[GGA-PBEsol] YAu2 in I4/mmm: unit cell volume = 121.6 Å³, number of atoms in the cell = 6, volume per atom = 20.27 Å³
[HSE] Hf2TiCu3Ga3 in Amm2, #38: unit cell volume (Z = 2) = 280.2 Å³
[MACE-MPA-0 (machine-learned potential)] La2O2S in Pnnm (remark: doubtful): cell volume V (Z = 2) = 194.7 Å³, volume per atom = 19.47 Å³
[HSE] Mo2Sn3Sb in Fmm2, #42: volume of the conventional unit cell (24 atoms) = 488.5 Å³
[r²SCAN] Sr4Cu2O7 in Cmmm: unit cell volume = 429.8 Å³, number of atoms in the cell = 26, volume per atom = 16.53 Å³
[PET-MAD-S 1.6 (machine-learned potential)] Ra2ZrSnO6 in Fm-3m, #225: cell volume (40 atoms) = 611.7 Å³
[GGA-PBEsol] RaSnF6 in R-3, #148: unit cell volume (hexagonal axes) = 371.0 Å³, number of formula units Z = 3
[GGA-PBE] tetragonal perovskite PbTiO3: volume of the conventional unit cell = 70.27 Å³, number of formula units Z = 1